Calculations on Ag2Cu2TiTe4 in I-42m ((001) biaxial strain, ε_∥ = +1.5%, ε_⊥ = 0) with HSE yield a softest optical mode frequency at q = 0 (negative if unstable) of 42.19 cm⁻¹.
With PET-OMat-S (machine-learned potential), we obtain for KLa2NbO6 in C2/m ((010) biaxial strain, ε = +3%) a softest optical mode frequency at q = 0 (negative if unstable) of 78.82 cm⁻¹.
With GGA-PBEsol, we obtain for PbHg2ZnSe4 in Pm (remark: doubtful: it relaxed to a cell whose proportions differ from the given one's by over 8%) a softest optical mode frequency at q = 0 (negative if unstable) of 13.60 cm⁻¹.
With r²SCAN, we obtain for lanthanum sulfofluoride (LaSF) in R-3m a softest optical mode frequency at q = 0 (negative if unstable) of 22.12 cm⁻¹, a mean κ_lat (T = 300 K) of 4.204 W/(m K), a κ_ph(300 K) perpendicular to the c axis of 4.600 W/(m K), a c-axis phonon thermal conductivity κ_ph at room temperature of 3.413 W/(m K) and an isotopically pure lattice thermal conductivity κ_pure at room temperature, averaged over x, y and z of 4.207 W/(m K).
With GGA-PBEsol, we obtain for Sn2Te5 in C2/m a softest optical mode frequency at q = 0 (negative if unstable) of 25.70 cm⁻¹.
Calculations on CoNi2In3 in P4/mmm with PET-OMat-S (machine-learned potential) yield a softest optical mode frequency at q = 0 (negative if unstable) of 78.56 cm⁻¹.
With PET-MAD-S 1.6 (machine-learned potential), we obtain for IrRhPt10 in C2/m ((001) biaxial strain, ε = +4.5%) a softest optical mode frequency at q = 0 (negative if unstable) of 66.55 cm⁻¹.
Calculations on cobalt monoboride (CoB) in Pnma ((010) biaxial strain, ε = -3%) with MACE-MPA-0 (machine-learned potential) yield a softest optical mode frequency at q = 0 (negative if unstable) of 183.6 cm⁻¹.
Calculations on CsY2TlSe4 in P-6m2 ([0001] axis strained uniaxially by -0.5%) with GGA-PBEsol yield a softest optical mode frequency at q = 0 (negative if unstable) of 38.05 cm⁻¹, a direction-averaged optical dielectric constant of 6.997, a n_avg (long-wavelength limit, mean over directions) of 2.645 and a Δn (n_e − n_o) of -0.093.
With GGA-PBEsol, we obtain for ordered LiNbSe1.5S0.5 in P3m1 ([11-20] axis strained uniaxially by -3%) a softest optical mode frequency at q = 0 (negative if unstable) of 48.53 cm⁻¹.
With PET-MAD-S 1.6 (machine-learned potential), we obtain for ordered CsLiCdSe1.5S0.5 in C2 a softest optical mode frequency at q = 0 (negative if unstable) of 43.88 cm⁻¹.
Calculations on Pt2Zn4AlSi in P-6m2 with PET-OMAD-S (machine-learned potential) yield a softest optical mode frequency at q = 0 (negative if unstable) of 50.40 cm⁻¹.
With PET-MAD-S 1.6 (machine-learned potential), we obtain for SrK2SiS3Se in P1 a softest optical mode frequency at q = 0 (negative if unstable) of 56.62 cm⁻¹.
Calculations on Be4Se3O in P-43m (under uniaxial strain of +2% in the [110] direction, other dimensions fixed) with r²SCAN yield a softest optical mode frequency at q = 0 (negative if unstable) of 152.9 cm⁻¹, a direction-averaged optical dielectric constant of 5.456 and a n_avg (long-wavelength limit, mean over directions) of 2.336.
With GGA-PBEsol, we obtain for CaZnSn in P63mc (1.5 GPa) a softest optical mode frequency at q = 0 (negative if unstable) of 93.06 cm⁻¹.
Calculations on ZnIn2Cl4 in C2/m with rVV10 yield a softest optical mode frequency at q = 0 (negative if unstable) of 33.04 cm⁻¹.
With GGA-PBEsol, we obtain for W3CrSi2C6 in P3m1 a softest optical mode frequency at q = 0 (negative if unstable) of 37.70 cm⁻¹.
With r²SCAN, we obtain for ordered Mg0.2Zn0.8Se0.6Te0.4 in R3m ((0001) biaxial strain, ε_∥ = +2%, ε_⊥ = 0) a softest optical mode frequency at q = 0 (negative if unstable) of 30.17 cm⁻¹.
Calculations on Mn2InGe in I4mm with r²SCAN yield a softest optical mode frequency at q = 0 (negative if unstable) of 78.96 cm⁻¹.
Calculations on In4P3Bi in P-43m (on the lattice of In4As3Bi) with MACE-MPA-0 (machine-learned potential) yield a softest optical mode frequency at q = 0 (negative if unstable) of 53.30 cm⁻¹.
With HSE, we obtain for Cu3Au-type Pt3Ni (shear strain of +4.5% between the [110] and [001] directions) a softest optical mode frequency at q = 0 (negative if unstable) of 109.2 cm⁻¹.
With GGA-PBEsol, we obtain for ordered Mg0.25Zn0.75O in Cmcm a softest optical mode frequency at q = 0 (negative if unstable) of 56.42 cm⁻¹, a mean κ_lat (T = 300 K) of 17.99 W/(m K) and an isotopically pure lattice thermal conductivity κ_pure at room temperature, averaged over x, y and z of 18.91 W/(m K).
Calculations on PtSSe in C2/m (+1.2% biaxial strain in the (100) plane) with r2SCAN+D3(BJ) yield a softest optical mode frequency at q = 0 (negative if unstable) of 99.96 cm⁻¹.
With r²SCAN, we obtain for LaBiAl2O6 in R3 ((0001) biaxial strain, ε = +3%) a softest optical mode frequency at q = 0 (negative if unstable) of 64.97 cm⁻¹, a direction-averaged optical dielectric constant of 4.988, a n_avg (long-wavelength limit, mean over directions) of 2.233 and a Δn (n_e − n_o) of -0.048.